First-principles data

We ran r2SCAN meta-GGA on intermetallic Sr2MgZn2 (Immm) and found that its field gradient Vzz (Sr) is 2.01 ×10²¹ V/m², its field gradient's asymmetry (Sr) is 0.98, its quadrupole coupling size (Sr) is 14.8 MHz, its highest NQR line (Sr) is 2.27 MHz, its field gradient Vzz (Mg) is 1.43 ×10²¹ V/m² and its field gradient's asymmetry (Mg) is 0.06.

When intermetallic CoAu5Zn6 (C2/m) is calculated with r2SCAN meta-GGA, the states at Fermi level with spin-orbit coupling is 0.21 per eV per atom.

We ran DFT (PBEsol) on Pt3SiGe (Cmcm) and found that its longitudinal speed of sound in a polycrystal is 4.388 km/s, its transverse speed of sound in a polycrystal is 1.985 km/s and its elastic Debye temperature is 267.4 K.

We ran DFT (PBEsol) on intermetallic NbIrAgPt (Pmmm) and found that its lowest optical phonon at the zone centre (negative if imaginary) is 99.47 cm⁻¹.

When AlOPS3 (P1) is calculated with TASK, the computed band gap is 4.16 eV.

We ran r2SCAN meta-GGA on the bismuth zinc indium oxide BiZnIn2O6 (R3) and found that its sizes of spin moments (with spin-orbit coupling, O) is 0.11 μB.

We ran PET-OMAD-S (machine-learned potential) on the magnesium copper phosphide MgCuP (P4/nmm) and found that its elastic Debye temperature is 456.3 K.

We ran r2SCAN+rVV10 on scandium oxyfluoride (Pmmn) and found that its mean Bader charge (Sc) is 2.15 e, its mean Bader charge (O) is -1.35 e and its mean Bader charge (F) is -0.81 e.

We ran MS-PBEl on intermetallic Mn3Au11 (C2/m) and found that its net magnetic moment is 0.92 μB per atom.

We ran r2SCAN shifted to the HSE06 gap on BaCl2O6Se2Zn2 (R-3m) and found that its refractive index at 589 nm (across c) is 1.89 and its refractive index at 589 nm (along c) is 1.84.

We ran r2SCAN with HSE06 band edges on the H interstitial (H_i) in strontium scandium fluoride SrSc2F8 (C2/m) (in the growth that favours it most) (remark: further charges may be stable) and found that its formation energy with Fermi level at valence band top (charge +1) is -3.68 eV and its formation energy with Fermi level at valence band top (charge -1) is 9.07 eV.

When intermetallic V5CrFe2 (I4/mmm) is calculated with r2SCAN meta-GGA, the formation energy is -0.08 eV per atom.

When Ga replacing Fe (Ga_Fe) (next to 8 Fe) in triiron aluminide (Fm-3m) (8.33% Ga) is calculated with HSE06 hybrid DFT, the density of states within about 0.4 eV of the Fermi level is 0.423 states/eV per atom, the spin polarisation near the Fermi level is -54.69 %, the net spin moment of the cell is 29.67 μB and the largest spin moment on one atom is 2.966 μB.

When intermetallic YCo3Ni2 (P6/mmm) is calculated with r2SCAN meta-GGA, the field gradient Vzz (Y) is 8.01 ×10²¹ V/m², the field gradient's asymmetry (Y) is 0.00, the field gradient Vzz (Co) is -6.40 ×10²¹ V/m², the field gradient's asymmetry (Co) is 0.66, the quadrupole coupling size (Co) is 65.0 MHz and the highest NQR line (Co) is 13.3 MHz.

We ran HSE06 hybrid DFT on Rb3ClBr2 (P-3m1) and found that its volume is 40.5 Å³ per atom.

We ran r2SCAN meta-GGA on a-Co71Nb12P17 (remark: a learned potential made the glass; this method failed its lab check) and found that its vibrational thermal conductivity at 300 K is 0.81 W/(m K).

When intermetallic Sr3Zn7Al2 (R-3m) is calculated with r2SCAN meta-GGA, the absorption of a small sphere in water (400 to 700 nm) is 17 μm²/μm³ and the absorption of a small sphere in water (700 to 1350 nm) is 3.5 μm²/μm³.

When YScAl2 (P4/mmm) is calculated with r2SCAN meta-GGA, the colour CIELAB (L*) is 82, the colour CIELAB (a*) is 0.00, the colour CIELAB (b*) is 4 and the colour CIELAB (C*) is 4.

We ran AM05 on the magnesium yttrium silicide Mg2YSi2 (P4/mmm) and found that its density of states within about 0.4 eV of the Fermi level is 0.328 states/eV per atom.

When Cl replacing O (Cl_O) in CN2O2Sm2 (P-3m1) is calculated with r2SCAN with HSE06 band edges (remark: further charges may be stable), the zero phonon line (hole capture at charge 0) is 4.33 eV, the relaxation energy (hole capture at charge 0) is 0.83 eV, the mean phonon energy (hole capture at charge 0) is 56 meV, the lower bound on the Huang Rhys factor (hole capture at charge 0) is 14.9, the classical barrier to nonradiative capture (hole capture at charge 0) is 3.69 eV and the emission peak if radiative (hole capture at charge 0) is 3.50 eV.

When the magnesium iron oxide Mg3Fe2O5 (P-1) is calculated with r2SCAN+U, the energy above hull is 16 meV/atom and the density is 4.54 g/cm³.

We ran r2SCAN meta-GGA on Zn2TiF8 (C2/m) (at 300 K) and found that its median free path (heat carriers) is 12 nm, its median speed (heat carriers) is 2.5 km/s and its median lifetime (heat carriers) is 3.7 ps.

We ran DFT (PBEsol) on CuGe2Hf2PS (P4/nmm) and found that its bulk modulus is 144 GPa.

When La replacing Sr (La_Sr) in SSr3Te2 (I4/mmm) (site 4e at 0 0 0.34) is calculated with HSE06 hybrid DFT (remark: further charges may be stable), the transition level above valence band (+1/0) is 2.48 eV and the transition level below conduction band (+1/0) is 0.03 eV.

When the (11-21) surface of HoPtIn (P-62m) (ending in 2 Pt over 2 Ho and, on the other side, ending in PtIn over Ho) is calculated with r2SCAN meta-GGA, the mean surface energy is 1.19 J/m² and the mean tensile surface stress averaged over directions is 1.4 N/m.

We ran r2SCAN meta-GGA on BaBeFO4P (Cc) and found that its elastic constant (C44) is 48.4 GPa, its elastic constant (C55) is 34.8 GPa, its elastic constant (C66) is 37.9 GPa, its elastic constant (C15) is -0.9 GPa, its elastic constant (C25) is -0.7 GPa and its elastic constant (C35) is 1.6 GPa.

We ran r2SCAN meta-GGA on intermetallic Nb4VMo3 (Pmmm) and found that its mean Bader charge (Nb) is 0.43 e, its mean Bader charge (V) is 0.28 e and its mean Bader charge (Mo) is -0.66 e.

When a random alloy of Sc0.125Lu0.875VO4 (I41/amd) is calculated with HSE06 hybrid DFT, the computed band gap is 4.43 eV.

We ran PBEsol against the same mixture relaxed again on the hafnium tungsten carbide HfW4C5 (R3m) (compare: mixture) and found that its energy in PBEsol above the mixture of its competing phases is 90 meV per atom.

When the calcium manganese phosphide CaMn5P3 (Cmcm) is calculated with r2SCAN meta-GGA, the mean Bader basin volume (Ca) is 13.8 Å³, the mean Bader basin volume (Mn) is 12.1 Å³ and the mean Bader basin volume (P) is 21.0 Å³.

When BrClO8Sb4Sc2 (I4/mmm) is calculated with TASK, the computed smallest direct gap is 2.642 eV.

When intermetallic Ta8VCr3Fe4 (P4/mmm) is calculated with r2SCAN meta-GGA, the computed band gap is 0.00 eV.